First-principles data

r²SCAN predicts that BaAgAl (space group #12) has an average atomic basin volume of barium from Bader analysis of 30.8 Å^3, an average atomic basin volume of silver from Bader analysis of 30.9 Å^3 and an average atomic basin volume of aluminum from Bader analysis of 26.1 Å^3.
r²SCAN gives La4Ir4Ge3 (space group C2/c) a ρλ product along the least favorable axis of 53.2 ×10⁻¹⁶ Ω m².
r²SCAN predicts that Sr2PdAg3Sn4 (space group #115) has a Sr 4d PDOS at EF (states/eV/Sr atom) of 0.46, a Pd 4d PDOS at EF (states/eV/Pd atom) of 0.35, an Ag 4d PDOS at EF (states/eV/Ag atom) of 0.074, a Sn 5s PDOS at EF (states/eV/Sn atom) of 0.070 and a Sn 5p PDOS at EF (states/eV/Sn atom) of 0.58.
r²SCAN gives PaPuMoO6 (space group #163) an in-plane (ab) electron effective mass of 4.5 m_0 and an electron effective mass along the c axis of 2.3 m_0.
optB88-vdW gives Hf6CuAg5 (space group #35) a D(E) averaged from about 0.4 eV below to about 0.4 eV above EF of 0.519 states/eV per atom.
r²SCAN+rVV10 gives MnSc2O4(OH) (space group #1) a volume per atom of 10.7 Å³ per atom.
HSE06 gives Cl on O's site in amorphous TeO2 (mean over sites, Fermi level at the valence band's top, against Cl2 molecules and O2 molecules) (remark: this method failed its lab check; a learned potential made the glass) an E_f (q = +1) of -0.54 eV and an E_f (q = 0) of 2.20 eV.
r²SCAN gives CaBi2O6 (space group #136) a C11 of 150 GPa, a C12 of 110 GPa, a C13 of 90.9 GPa, a C33 of 274 GPa, a C44 of 53.0 GPa and a C66 of 147 GPa.